First-principles data

r2SCAN gives Ca3BiO3Cl3 [Pnma] a static k value of 17.2.
r2SCAN gives CaZrTeO6 [P-31c] a static k value of 12.1.